Computed values

KBiZr2O6 (R3, rhombohedral) was studied in HSE06+BSE, where its binding energy E_bind of the lowest momentum-direct exciton equals 0.488 eV, its R(589 nm) equals 14.93 % and its real part of the complex refractive index at 589 nm equals 2.259.